Computed values

[HSE] ReAlZnN₄ in I-4, No. 82: conventional cell volume = 186.2 Å³, number of atoms in the cell = 14
[PET-MAD-S 1.6 (machine-learned potential)] Y₂BaN₂ in I4/mmm, No. 139: unit cell volume = 220.9 Å³, number of formula units Z = 2, volume per atom = 22.09 Å³
[WC] CoVSi in F-43m, No. 216: unit-cell volume (12 atoms) = 154.7 Å³
[r²SCAN] CoTa₂C₂ in Immm, No. 71: unit cell volume = 104.7 Å³, number of formula units Z = 2, volume per atom = 10.47 Å³
[GGA-PBEsol] rhombohedral perovskite CoLaO₃: unit cell volume (hexagonal axes) = 324.0 Å³, number of atoms in the cell = 30
[r²SCAN] RuTl₂O₆ in P4₂/mnm, No. 136: unit cell volume = 238.3 Å³, number of formula units Z = 2
[r²SCAN] layered TiLiO₂: volume of the conventional unit cell (hexagonal axes) = 109.4 Å³, number of atoms in the cell = 12
[r²SCAN] corderoite (Hg₃S₂Cl₂): unit cell volume = 741.4 Å³, number of formula units Z = 4, volume per atom = 26.48 Å³
[GGA-PBEsol] BeSe₂ in Pnnm, No. 58: unit-cell volume = 103.5 Å³, number of atoms in the cell = 6
[r²SCAN] SnGeSi₆ in R3m, No. 160: cell volume V (hexagonal axes) = 527.8 Å³, number of formula units Z = 3
[PET-OMat-S (machine-learned potential)] RbCsB₂C₁₄ in Imm2, No. 44: conventional cell volume (36 atoms) = 524.9 Å³, volume per atom = 14.58 Å³
[GGA-PBEsol] C15 Ni₂Gd: conventional cell volume = 354.5 Å³, number of formula units Z = 8, volume per atom = 14.77 Å³
[GGA-PBEsol] WMnO₄ in P2/c, No. 13: unit cell volume = 135.1 Å³, number of formula units Z = 2, volume per atom = 11.26 Å³
[r²SCAN+U] Fe₇Zn₂O₁₂ in I4₁/amd, No. 141: unit cell volume = 910.6 Å³, number of formula units Z = 4, volume per atom = 10.84 Å³
[BEEF-vdW] TiTe₃ in P2₁/m, No. 11: cell volume V = 231.2 Å³, number of formula units Z = 2
[r²SCAN0] Ti₇ScZn₈F₄₈ in R-3, No. 148: cell volume (hexagonal axes, 192 atoms) = 2511 Å³, volume per atom = 13.08 Å³
[GGA-PBEsol] pyrochlore Cd₂Sb₂O₇: unit cell volume (Z = 8) = 1101 Å³, volume per atom = 12.51 Å³
[r²SCAN+rVV10] W2MoSe3S3 in Cmc21: unit cell volume = 694.8 Å³, number of formula units Z = 4
[SevenNet-l3i5 (machine-learned potential)] Au₅Ti in Cmmm, No. 65 (remark: doubtful: it relaxed to a cell whose proportions differ from the given one's by over 8%): volume of the conventional unit cell (Z = 2) = 213.0 Å³
[PET-OMat-S (machine-learned potential)] rutile VO₂ in P4₂/mnm, No. 136 (remark: doubtful: it relaxed to a cell whose proportions differ from the given one's by over 8%): unit cell volume (6 atoms) = 61.81 Å³
[r²SCAN] SnCu₂O₄ in C2/m, No. 12: unit cell volume (Z = 2) = 164.8 Å³, volume per atom = 11.77 Å³
[r²SCAN] GdO in P-3m1, No. 164: cell volume (4 atoms) = 79.12 Å³
[GGA-PBEsol] arsenopyrite-type RuSbS: unit cell volume (12 atoms) = 216.6 Å³
[r²SCAN+D3(BJ)] GaAgSe₂ in R-3m, No. 166: unit cell volume (hexagonal axes) = 238.8 Å³, number of atoms in the cell = 12
[rVV10] B2 LuIr in Pm-3m: unit-cell volume (2 atoms) = 38.76 Å³
[SevenNet-l3i5 (machine-learned potential)] InAlHgO₂Se₂ in C2, No. 5: unit-cell volume (Z = 2) = 326.5 Å³
[rev-vdW-DF2] BaO in P4/nmm, No. 129 (remark: doubtful: two programs disagree under rev-vdW-DF2): unit cell volume = 80.20 Å³, number of atoms in the cell = 4
[vdW-DF] AgRbCl₂ in P4/mmm, No. 123: volume of the conventional unit cell = 125.2 Å³, number of formula units Z = 1
[vdW-DF-C09] Pb4Zr3O10 in I4/mmm: unit cell volume = 503.0 Å³, number of atoms in the cell = 34, volume per atom = 14.79 Å³
[rev-vdW-DF2] TaSSe in R3m: unit-cell volume (hexagonal axes, Z = 3) = 186.1 Å³, volume per atom = 20.68 Å³
[GGA-PBEsol] YLaO₄ in Cm, No. 8: cell volume = 165.7 Å³, number of formula units Z = 2, volume per atom = 13.81 Å³
[GGA-PBE] PbCdH₃F₃ in Pmmm, No. 47: unit-cell volume (Z = 1) = 152.5 Å³